Simulation summary

potassium lithium tungstate (I4̄) by PBE0 → atomic volume 19.4 Å³ per atom
gamma-nitrogen (N) by HSE06+D3 (remark: doubtful: two programs disagree under rev-vdW-DF2) → atomic volume 21.0 Å³ per atom
Sc₂AuCd (P4/mmm) by SevenNet-l3i5 (machine-learned potential) → atomic volume 21.4 Å³ per atom
Si19As6H6F4 (P3) by r2SCAN → atomic volume 19.9 Å³ per atom
RuCo3Al4 (P4/mmm) by r2SCAN → atomic volume 11.8 Å³ per atom
Be₅Co (F4̄3m) by TPSS → atomic volume 8.0 Å³ per atom
In₅Ga₃N₄As₄ (R3m) by PBEsol → atomic volume 19.5 Å³ per atom
Na₂Tl₃Br₅ (C2/m) by MACE-MPA-0 (machine-learned potential) → atomic volume 34.4 Å³ per atom
Zr6Ni7Sn6 (P-4m2) by r2SCAN → atomic volume 18.3 Å³ per atom
Co₂CuPtIr₂Si₆ (Pm) by PBEsol (remark: doubtful: the cells may differ in a second way, such as a distortion that only some of them made, so their differences needn't come from the stated change) → atomic volume 13.9 Å³ per atom
α-trimagnesium dibismuthide (P3̄m1) by LDA → atomic volume 26.7 Å³ per atom
Ti₆Ga₂P (P6̄2m) by PET-OMat-S (machine-learned potential) → atomic volume 16.1 Å³ per atom
LiAuGa₂Se₄ (I4̄) by r2SCAN → atomic volume 23.9 Å³ per atom
AlBNP (Pmm2), -2.4% uniaxial strain along [001] by PET-MAD-S 1.6 (machine-learned potential) (remark: doubtful: it relaxed to a cell whose proportions differ from the given one's by over 8%) → atomic volume 11.3 Å³ per atom
Co2Cu5Ni5 (C2/m) by PBEsol → atomic volume 10.8 Å³ per atom
Pb4TeSe3 (C2/m) by r2SCAN → atomic volume 31.0 Å³ per atom